Computed values

MACE-MPA-0 (machine-learned potential) run on (100) Cu2ZnO3 surface (Pmmn), thickness t = 5.9 Å finished: surface energy = 0.81 J/m2